[GFN1-xTB (tight binding)] Ga5PAs4 [R3m]: volume of the unit cell (hexagonal axes, 30 atoms) = 710.6 Å³
[DFT (r2SCAN)] Cs3Ag2Cl3IBr [I-4m2]: volume of the unit cell = 785.8 Å³, number of atoms in the cell = 20
[DFT (PBEsol)] Fe3PtB4 [Imm2]: volume of the unit cell = 136.0 Å³, number of atoms in the cell = 16
[DFT (PBE)] Ti2N2O [Cmc21]: volume of the unit cell = 333.9 Å³, number of formula units Z = 4
[PBE+D3(BJ)] GaAlAs2 [P3m1]: volume of the unit cell (4 atoms) = 91.98 Å³
[DFT (PBE)] samarium cobalt copper phosphide Sm3Co2Cu2P4 [P-3m1]: volume of the unit cell (Z = 1) = 194.1 Å³
[MACE-MPA-0 (machine-learned potential)] Ti [Im-3m]: volume of the unit cell = 33.98 Å³, number of atoms in the cell = 2
[DFT (r2SCAN)] zirconium titanium carbide ZrTi5C6 [P-3m1]: volume of the unit cell = 127.6 Å³, number of atoms in the cell = 12, volume per atom = 10.63 Å³
[PET-OMAD-S (machine-learned potential)] strontium cadmium indium germanide SrCd2InGe [I4mm]: volume of the unit cell (Z = 2) = 246.7 Å³
[DFT (r2SCAN)] Pb4CdSeTe4 [I4/mmm]: volume of the unit cell (20 atoms) = 660.9 Å³
[PET-OMat-S (machine-learned potential)] MnPtP [F-43m]: volume of the unit cell = 200.6 Å³, number of atoms in the cell = 12
[MACE-MPA-0 (machine-learned potential)] Ag2ZnSnOTe3 [Cm]: volume of the unit cell (16 atoms) = 435.8 Å³, volume per atom = 27.24 Å³